Calculated properties

Mo2Ta4Zr2SiGe3 in C2 was studied in PBEsol, where its cell volume V equals 399.2 Å³, its number of formula units Z equals 2 and its volume per atom equals 16.63 Å³.
Within r2SCAN+rVV10, KMnF4 in P21/c is found to have a cell volume V (Z = 4) of 332.0 Å³.
hexagonal GeSb2Te4 in R-3m was studied in PET-MAD-S 1.6 (machine-learned potential), where its cell volume V (hexagonal axes, Z = 3) equals 628.1 Å³ and its volume per atom equals 29.91 Å³.
Ba2NH in P-3m1 was studied in PBEsol, where its cell volume V equals 88.41 Å³ and its number of formula units Z equals 1.
Within r2SCAN+rVV10, Rb8Sb2Po in Immm is found to have a cell volume V (Z = 2) of 993.7 Å³.
Co2Ni2GaHg3 in Fmmm was studied in r2SCAN, where its cell volume V (32 atoms) equals 470.3 Å³ and its volume per atom equals 14.70 Å³.
In2O3 in C2/m was studied in SevenNet-0+D3(BJ) (machine-learned potential), where its cell volume V (30 atoms) equals 376.3 Å³ and its volume per atom equals 12.54 Å³.
Within PBEsol, cubic double perovskite MoFeBa2O6 is found to have a cell volume V of 517.9 Å³ and a number of atoms in the cell of 40.